Calculated properties

- Cl6HTlV (P1, no. 1): r2SCAN+U+rVV10 nearest neighbours (H–Cl) 1.32 Å, nearest neighbours (V–Cl) 2.17 Å, nearest neighbours (Tl–Cl) 3.10 Å
- amorphous Si14As9Te71S6: r2SCAN+rVV10 (remark: a learned potential made the glass) harmonic heat capacity (500 K) 0.237 J/(g K), harmonic heat capacity (600 K) 0.238 J/(g K)
- CuPtSr (Imma, no. 74): DFT-r2SCAN colour CIELAB (L*) 79, colour CIELAB (a*) 2, colour CIELAB (b*) 4, colour CIELAB (C*) 4
- YOF (Pbca): DFT-r2SCAN mean on site force constant (Y) 231 N/m, mean on site force constant (O) 182 N/m, mean on site force constant (F) 102 N/m
- DyMnSi (Pnma): DFT-r2SCAN electrons per atom (filled shells, Dy 5d) 2.3, band centre from the Fermi level (filled shells, Dy 5d) -2.31 eV, electrons per atom (filled shells, Mn 3d) 5.6, band centre from the Fermi level (filled shells, Mn 3d) -3.04 eV, electrons per atom (filled shells, Si 3p) 3.4, band centre from the Fermi level (filled shells, Si 3p) -2.70 eV
- Cs2EuF6 (P-3m1, no. 164): DFT-r2SCAN energy above hull 0.0 meV/atom, cohesive energy 4.11 eV/atom, density 4.83 g/cm³
- Cl6Na2Ru (P2_1/c, no. 14): r2SCAN shifted to the HSE06 gap calculated onset above band gap 0.00 eV, onset of direct absorption at 10 per μm 1.99 eV, direct absorption at 589 nm 11 per μm, efficiency of an ideal solar cell 0.5 μm thick by direct absorption 20.0 %
- Bi2TeO6(010)/Si(100): r2SCAN+rVV10 with HSE06 band edges valence offset (film less substrate) -1.77 eV, conduction offset (film less substrate) 0.0826 eV
- ScZnAsS (R3m): HSE06+D3 calculated band gap 0.38 eV
- Cr2LaP2 (I4/mmm, no. 139): DFT-r2SCAN electrons per atom (filled shells, La 5d) 2.1, electrons per atom (filled shells, La 4f) 0.2, band centre from the Fermi level (filled shells, La 4f) -1.88 eV, electrons per atom (filled shells, Cr 3d) 5.1, band centre from the Fermi level (filled shells, Cr 3d) -2.29 eV, electrons per atom (filled shells, P 3p) 3.8
- HIO2Pb2 (C2/m, no. 12), holes: r2SCAN+SOC highest power factor over relaxation time (300 K) 17 ×10¹⁰ W/(m K² s), highest power factor over relaxation time (600 K) 32 ×10¹⁰ W/(m K² s), highest power factor over relaxation time (900 K) 40 ×10¹⁰ W/(m K² s)
- YHg3 (P63/mmc), Au substituting for Hg, 1 in 18: TM density of states within about 0.4 eV of the Fermi level 0.519 states/eV per atom